formula & space group & functional & total magnetic moment [μB per formula unit] \\
\hline
YZrN₂ & R3̄m, #166 & DFT (r2SCAN) & 0.00 \\
Pt₃B₂ & R3̄c, #167 & DFT (r2SCAN) & 0.00 \\
CaHgNi₄ & F4̄3m, #216 & DFT (LDA) & 0.00 \\
La₄CrOS₆ & Cm, #8 & DFT (r2SCAN) & 0.00 \\